First-principles data

GGA-PBEsol run on AuCsKP (space group P2_1/m, #11) (remark: doubtful) finished: average electronic part of the relative permittivity = 7.293, mean long-wavelength refractive index = 2.701
r²SCAN with spin–orbit coupling run on ordered In0.5Al0.5Se (space group I4/mcm, #140) (remark: The undoped crystal's own electrons and holes change the coefficient by 10 μV/K or more up to 10²¹ per cm³ at 300 K, up to 10²¹ at 600 K and up to 10²¹ at 900 K, and the second set's often at heavier doping and lower temperature too. Those values, of which some even have their sign reversed, hang on the overlap, and on giving electrons and holes the same relaxation time. r2SCAN can close a real gap. HSE06 gives these bands no gap) finished: intrinsic carrier concentration n_i at T = 300 K = 1.6e+20 cm^-3, intrinsic carrier concentration n_i at T = 600 K = 1.7e+20 cm^-3, intrinsic carrier concentration n_i at T = 900 K = 1.9e+20 cm^-3
r²SCAN+U run on Ca4FeO12V3 (space group P-1, #2) finished: total magnetic moment per atom = 0.00 μB per atom
a fit to the RPA's screening (on r²SCAN's bands) run on Nb4O15Sr5 (space group P-3c1, #165) finished: range-separation parameter of the model dielectric function = 1.39 Å⁻¹
HSE run on BaP4Te2 (space group Pnma, #62) finished: calculated energy band gap = 1.70 eV
r²SCAN run on Ba6Ir5O16 (space group Cmce) finished: Fermi-level DOS including spin-orbit effects = 0.38 per eV per atom
r²SCAN run on CoFe4RhSi2 (space group P-4m2, #115) finished: Fe 3d partial density of states at the Fermi level per eV per Fe atom = 0.47, Co 3d partial density of states at the Fermi level per eV per Co atom = 0.53, Rh 4d partial density of states at the Fermi level per eV per Rh atom = 0.49, Si 3p partial density of states at the Fermi level per eV per Si atom = 0.19
r²SCAN+rVV10 shifted to the HSE06 gap run on As2Cu3FrK2 (space group R-3m, #166) finished: n(E ⊥ c) at 589 nm = 3.40, refractive index for 589 nm light polarised parallel to the c-axis = 2.93
r²SCAN run on Cd2K2OSe2 (space group C2/m, #12), -1.5% (010) biaxial strain finished: lowest zone-center optical phonon frequency (negative if imaginary) = 65.30 1/cm
r²SCAN run on IrPt2V3 (space group P4/mmm, #123) finished: resistivity–mean free path product along the worst axis = 14.3 ×10⁻¹⁶ Ω m²
r²SCAN run on Rh5Sn (space group Cmmm, #65) finished: resistivity–mean free path product along the worst axis = 13.4 ×10⁻¹⁶ Ω m²
SevenNet-0 (machine-learned potential) run on Al6NbTi (space group P4/mmm, #123) finished: isotropic shear modulus μ (Hill approximation) = 27.36 GPa, Young's modulus (Voigt–Reuss–Hill average) = 75.89 GPa, elastic stiffness coefficient c11 = 158.1 GPa, elastic stiffness coefficient c12 = 140.5 GPa, elastic stiffness coefficient c13 = 65.48 GPa, elastic stiffness coefficient c33 = 160.1 GPa